First-principles data

TiNiSb (F-43m) by HSE06+D3 (remark: in its own antiferromagnetic order) => magnetic moment 0.00 μB/formula unit
SrY2BiSe6 (P63/mcm) by r2SCAN => magnetic moment 0.00 μB/formula unit